First-principles data

Compound & Method & Remark & Interfacial work of separation [J m-2] \\
\hline
film of cubic Fe(111) on InSe(0001) [P6$_3$/mmc] & r2SCAN+rVV10 & this method failed a lab check: work of separation & 1.15 \\